{"compound": "two-layer PbBi2Se4 slab", "method": "r²SCAN+rVV10", "out-of-plane interlayer force constant per unit area [GPa/nm]": 35.1, "interlayer shear stiffness [GPa/nm]": 17.7, "spacing between the closest atomic planes of the two layers [Å]": 2.77}